DFT results

| crystal | theory | remark | result |
|---|---|---|---|
| amorphous ZrO2/crystalline Zr3MoN4 interface, interfacial oxygen 7 nm⁻² | r2SCAN | a learned potential made the glass | Φ_m,vac (separated metal slab) 5.345 eV |
| amorphous HfSiO4/Y interface | r2SCAN | a learned potential made the glass | Φ_m,vac (separated metal slab) 2.89 eV |
| amorphous HfO2/crystalline Hf3TaN4 interface, interfacial oxygen 7 nm⁻² | r2SCAN | a learned potential made the glass | Φ_m,vac (separated metal slab) 5.312 eV |
| largely disordered AlBe on amorphous Al2O3 with 4.5 O/nm² between them | r2SCAN | a learned potential made the glass | Φ_m,vac (separated metal slab) 4.386 eV |
| amorphous HfSiO4/crystalline Be3Ni interface, interfacial oxygen 4.5 nm⁻² | r2SCAN | a learned potential made the glass | Φ_m,vac (separated metal slab) 3.910 eV; ideal work of separation with unrelaxed surfaces 2.582 J/m^2 |
| amorphous ZrO2/largely disordered Cu3Nb interface, interfacial oxygen 7 nm⁻² | r2SCAN | a learned potential made the glass | Φ_m,vac (separated metal slab) 5.024 eV |
| amorphous HfO2/largely disordered MgRe interface | r2SCAN | a learned potential made the glass | Φ_m,vac (separated metal slab) 3.713 eV; ideal work of separation with unrelaxed surfaces 3.379 J/m^2 |
| amorphous HfO2/Tc interface | r2SCAN | a learned potential made the glass | Φ_m,vac (separated metal slab) 4.23 eV; ideal work of separation with unrelaxed surfaces 2.63 J/m^2 |
| amorphous ZrO2/crystalline HfC interface, interfacial oxygen 7 nm⁻² | r2SCAN | a learned potential made the glass | Φ_m,vac (separated metal slab) 5.291 eV |
| crystalline TaWC2 on amorphous ZrO2 | r2SCAN | a learned potential made the glass | Φ_m,vac (separated metal slab) 3.851 eV; ideal work of separation with unrelaxed surfaces 1.921 J/m^2 |
| amorphous Al2O3/crystalline MgTa interface, interfacial oxygen 7 nm⁻² | r2SCAN | a learned potential made the glass | Φ_m,vac (separated metal slab) 3.553 eV; ideal work of separation with unrelaxed surfaces 2.289 J/m^2 |